[r²SCAN] DyAsS [Pnma]: unit-cell volume (Z = 4) = 248.0 Å³
[r²SCAN] LaZnGaO4 [I-4]: unit-cell volume (Z = 2) = 194.2 Å³